According to r2SCAN+rVV10, the (100) surface of C6H15NO8 (P21) (top layer H (out of HO), then H, O (out of HO) and H) has an average surface stress (fxx + fyy)/2 (positive in tension) of 0.2 N/m.
According to r2SCAN+rVV10, the (010) surface of rubidium tetraiodozincate (P21/m) (top layer I, then Rb2ZnI2) has an average surface stress (fxx + fyy)/2 (positive in tension) of -0.1 N/m.
According to DFT (r2SCAN), the (110) surface of Cu7Ag (Fm-3m) (top layer a half-occupied layer of Cu, then Cu3Ag) has an average surface stress (fxx + fyy)/2 (positive in tension) of 1.8 N/m.
At the r2SCAN+rVV10 level, the (10-110) surface of Ca4MgTe5 (R-3m) (top layer Ca4MgTe5, then Ca4MgTe5) shows an average surface stress (fxx + fyy)/2 (positive in tension) of 0.8 N/m.